r2SCAN+D4 predicts that Hf<sub>2</sub>SeBr<sub>2</sub> (space group P6<sub>3</sub>/mmc, #194) has an energy cost of exfoliation per unit area (ΔE<sub>exf</sub>) of 13.0 meV Å⁻².
r2SCAN+rVV10 gives BaBi2As2 (space group R-3m) an energy cost of exfoliation per unit area (ΔE<sub>exf</sub>) of 47.7 meV Å⁻², an E<sub>exf</sub> per atom of 179 meV atom⁻¹, a single-layer electronic density of states at the Fermi energy of 0.77 per eV per atom, a monolayer WF of 4.03 eV and a monolayer thickness t (top to bottom atomic plane) of 6.24 Å.
r2SCAN+rVV10 gives LaB (lanthanum boride) (space group Cmcm, #63) an energy cost of exfoliation per unit area (ΔE<sub>exf</sub>) of 74.4 meV Å⁻², an E<sub>exf</sub> per atom of 223 meV atom⁻¹, a single-layer electronic density of states at the Fermi energy of 0.68 per eV per atom, a monolayer WF of 3.33 eV and a net moment μ<sub>net</sub> of the free-standing layer of 0.27 μB per formula unit.
r2SCAN+rVV10 gives AgHgBr3 (space group Cmc21) an energy cost of exfoliation per unit area (ΔE<sub>exf</sub>) of 12.9 meV Å⁻², an E<sub>exf</sub> per atom of 38 meV atom⁻¹, a single-layer ionisation potential of 6.54 eV and an E<sub>vac</sub> − E<sub>CBM</sub> (monolayer) of 5.13 eV.